crystal & space group & functional & E$_{hull}$ [meV atom⁻¹] & atomisation energy per atom [eV per atom] & electronic DOS g(E$_{F}$) [per eV per atom] & Sommerfeld constant without mass enhancement [mJ/(mol K²)] & volumetric mass density [g/cc] & ΔH$_{f}$ (incl. SOC) [eV per atom] \\
\hline
Mg$_{2}$IrGe$_{2}$ & C2/m & DFT-r2SCAN & 27 & 4.06 & 0.28 & 3.35 & 7.16 & -0.388 \\